Computed values

BaNiS2 (Cmcm) / DFT (r2SCAN) / elastic constant (C11) 91.6 GPa / elastic constant (C12) 31.9 GPa / elastic constant (C13) 26.4 GPa / elastic constant (C22) 96.5 GPa / elastic constant (C23) 30.8 GPa / elastic constant (C33) 77.9 GPa
LiInW2O8 (C2/c), (130) surface, ending in O (out of LiO) over half a plane of O, half a plane of In2W2O2, O, half a plane of O, O, O, Li (out of LiO) and WO / DFT (r2SCAN) / surface energy 0.64 J/m²
non-crystalline Se$_{0.86}$P$_{0.14}$ / r2SCAN+rVV10 (remark: a learned potential made the glass) / density 4.035 g/cm³ / Young's modulus 13.375 GPa / mean coordination 2.143 / mean bond length 2.325 Å / formation energy 0.068 eV/atom
monoclinic VF$_{3}$ (C2/c) / hybrid DFT (HSE06) / theoretical least direct gap 3.22 eV
tetragonal Sc$_{3}$TiNi$_{4}$ (P4/mmm) / DFT (r2SCAN) / wavelength (dip in reflectance) 570 nm / reflectance (dip in reflectance) 34 %
tetragonal Tl$_{2}$HgSnS$_{4}$ (I-42m) / r2SCAN+rVV10 / energy of formation -0.43 eV per atom
Zr3PdNiCuAl3 (P-6), -0.75% biaxial strain in the (11-20) plane / DFT (r2SCAN) / lattice constant a 6.628 Å / lattice constant c 3.884 Å / density 6.507 g/cm³ / mean distance to the nearest neighbour 2.591 Å / shortest distance from Zr to its first shell of neighbours 2.702 Å / longest distance from Zr to its first shell of neighbours 3.095 Å
trigonal Ba$_{3}$CoSb$_{2}$O$_{9}$ (P-3m1) / r2SCAN+U / rms displacement at 298 K (Ba, c) 0.072 Å / rms displacement at 298 K (Ba, perpendicular to c) 0.072 Å / rms displacement at 298 K (Co, c) 0.071 Å / rms displacement at 298 K (Co, perpendicular to c) 0.068 Å / rms displacement at 298 K (Sb, c) 0.050 Å / rms displacement at 298 K (Sb, perpendicular to c) 0.051 Å